DFT results

Q: What does r2SCAN+D4 give for Ge2As2Te5 in #164?
A: The unit cell volume (Z = 1) is 246.8 Å³ and the volume per atom is 27.42 Å³.

Task: estimate the PET-OMat-S (machine-learned potential) result for GeSi5 in #12.
Answer: unit cell volume (Z = 4) 501.3 Å³ and volume per atom 20.89 Å³

Q: What does SG4 give for CuZn2Al in Pmmn?
A: The unit cell volume is 109.5 Å³ and the number of atoms in the cell is 8.

Q: What does r2SCAN+rVV10 give for Rb6SBr4 in #167?
A: The unit cell volume (hexagonal axes) is 2589 Å³ and the number of atoms in the cell is 66.

Q: What does r2SCAN give for SrPdCuAs2 in #129?
A: The unit cell volume (10 atoms) is 194.6 Å³.

Task: estimate the PBEsol result for bcc W.
Answer: unit cell volume 31.39 Å³, number of atoms in the cell 2 and volume per atom 15.69 Å³

Q: What does r2SCAN+SOC give for ordered In0.5Al0.5As0.75Sb0.25 in #8?
A: The unit cell volume is 431.1 Å³ and the number of atoms in the cell is 16.

Q: What does PBEsol give for NiAg2SnTe4 in #121?
A: The unit cell volume is 468.9 Å³ and the number of atoms in the cell is 16.

Q: What does r2SCAN give for Ta2WAu in #40?
A: The unit cell volume (16 atoms) is 273.6 Å³.

Q: What does vdW-DF-cx give for WMo3S8 in Cm?
A: The unit cell volume is 419.8 Å³, the number of formula units Z is 2 and the volume per atom is 17.49 Å³.

Task: estimate the r2SCAN result for Sr2MgSi2O7 in #14.
Answer: unit cell volume 650.4 Å³, number of atoms in the cell 48 and volume per atom 13.55 Å³

Task: estimate the PBEsol result for Li2NbBiS6 in #148.
Answer: unit cell volume (hexagonal axes) 615.2 Å³, number of atoms in the cell 30 and volume per atom 20.51 Å³

Task: estimate the r2SCAN result for MgC2 in #136.
Answer: unit cell volume (6 atoms) 76.10 Å³

Q: What does r2SCAN give for Hf3Au2N2 in Pmmn?
A: The unit cell volume (Z = 2) is 206.5 Å³.

Q: What does r2SCAN give for NpGeSi in Cc?
A: The unit cell volume (12 atoms) is 245.8 Å³.

Q: What does PBE give for Fe2ZrSn in #225?
A: The unit cell volume (Z = 4) is 242.7 Å³ and the volume per atom is 15.17 Å³.